Simulation summary

Within r²SCAN+rVV10, NaTlMgBr₆ in P3̄1c is found to have a Br quadrupolar coupling constant C_Q (absolute value) of 183 MHz and a highest nuclear quadrupole resonance frequency of bromine of 103 MHz. C₂H₈NO₂P in P2₁/c was studied in rVV10, where its formation energy from the elements equals -0.65 eV atom⁻¹. Within r²SCAN + SOC, holes in the valence band of chalcopyrite-type CuPN₂ is found to have a Seebeck coefficient α for a doping density of 1e+18/cm³ at 900 K of 904 μV/K, a Seebeck coefficient α for a doping density of 1e+19/cm³ at 900 K of 705 μV/K, a Seebeck coefficient α for a doping density of 1e+20/cm³ at 900 K of 507 μV/K and a Seebeck coefficient α for a doping density of 1e+21/cm³ at 900 K of 309 μV/K. A neutral vacancy on the Sb sublattice in CuSnSb in P3m1 (27-atom simulation cell, with respect to the elemental phases) was studied in LDA (remark: doubtful: it includes the strain energy of another functional's geometry), where its formation energy equals 1.75 eV. orthorhombic CaZrO₃ in Pnma was studied in r2SCAN, where its elastic stiffness constant C44 equals 84.7 GPa, its elastic stiffness constant C55 equals 97.9 GPa and its elastic stiffness constant C66 equals 96.2 GPa. Within MACE-MPA-0 (machine-learned potential), Li2InAlSeS3 in P1 is found to have a B_0 of 39 GPa. NbCoAs in Pnma was studied in r2SCAN, where its largest site-resolved magnetic moment equals 0.84 μ_B, its spontaneous magnetization equals 0.23 T, its magnitude of the spin polarization at the Fermi level equals 6 % and its ferromagnetic stabilization energy relative to the lowest competing magnetic order equals 23 meV per magnetic atom. Within r2SCAN, Sr2Ag3AuIn4 in P-4m2 is found to have a DOS at the Fermi level of 0.44 per eV per atom. Within r2SCAN, La2MnPt3As4 in P-4m2 is found to have a calculated electronic band gap E_g with SOC included of 0.00 eV. Within r²SCAN+rVV10, C₈H₆N₆O₅ in P1̄ is found to have a per-atom electron population of the occupied N(2p) states of 2.8 and a DOS-weighted average of E − E_VBM over occupied N 2p states of -4.79 eV. YNiPtB₂C in Cmme (1/1 SL) was studied in HSE06, where its DOS within ~0.4 eV of E_F equals 0.300 states/eV per atom. Within r²SCAN+rVV10, AgAlSnSe₄ in I4̄ is found to have a shear modulus G of 16 GPa and an elastic modulus (E) of 41 GPa. Within r2SCAN, the (0001) surface of Y5Si3 in P63/mcm (remark: on (0001), with the saddle 0.15 eV below the gas) is found to have a r2SCAN H₂(g) dissociative chemisorption barrier of 0 eV. Ti₆C₂O₂N in C2/m was studied in r2SCAN, where its elastic stiffness constant C46 equals 5.6 GPa. Sr₃BiP in Pnma (absolute temperature 600 K) was studied in r²SCAN+rVV10, where its third-order force as a percentage of the second-order force for classical thermal displacements equals 28, its Γ_4ph as a percentage of Γ_total for heat-carrying phonons equals 21 and its off-diagonal contribution to lattice thermal conductivity in percent equals 32. Mg₂Ag₂Zn₁₅ in R3̄m was studied in r2SCAN, where its reflectivity at 450 nm equals 78 %, its reflectivity at 550 nm equals 77 %, its reflectivity at 633 nm equals 73 % and its reflectivity at 650 nm equals 72 %. Within r2SCAN, ZnAlAsTe in R3m is found to have a V/N of 25.5 Å^3/atom. Mn₂Au₁₀AlIn in I4/mmm ((101)-layered antiferromagnetic order) was studied in PBEsol, where its V/N equals 18.1 Å^3/atom. Within r2SCAN, YAu3Al7 in R-3c is found to have a calculated electronic band gap E_g with SOC included of 0.00 eV. Within r²SCAN+rVV10, the orthorhombic SrGd₂O₄(001)/cubic C(110) interface is found to have a shortest film–substrate distance of 1.41 Å. Pb₃(SeO₃)₂Cl₂ in C2/c was studied in r2SCAN, where its elastic stiffness constant C44 equals 11.4 GPa, its elastic stiffness constant C55 equals 16.8 GPa, its elastic stiffness constant C66 equals 27.8 GPa, its elastic stiffness constant C15 equals 5.6 GPa, its elastic stiffness constant C25 equals 1.6 GPa and its elastic stiffness constant C35 equals 12.0 GPa. K₃BiCl₆ in P2₁/c was studied in r²SCAN+rVV10, where its average electron effective mass equals 3.00 m_e. Within AMSET without the carriers' screening of phonons (r²SCAN's bands fitted to HSE06's, with spin-orbit coupling), Cd₂ZnSe₃ in Cc is found to have an AMSET-calculated hole mobility μ_h at 600 K of 12 cm² V⁻¹ s⁻¹, a (S²σ)_max for hole doping (AMSET, T = 600 K) of 9.1 μW/(cm K²), a S (AMSET, p = 10¹⁹ cm⁻³, T = 600 K) of 410 μV/K, a dimensionless figure of merit at 600 K, optimized over hole concentration, for an assumed phonon thermal conductivity of 0.40, an AMSET-calculated p-type mobility at 600 K along the axis with the second-highest mobility of 12 cm² V⁻¹ s⁻¹ and an inverse hole lifetime due to polar phonons in the impurity-free crystal at 600 K of 169.9 per ps. Within r2SCAN, Ba₄YSbO₈(010) in Cmmm (O termination above Ba₂O, from the bulk band edges) is found to have a surface electron affinity χ of 0.22 eV.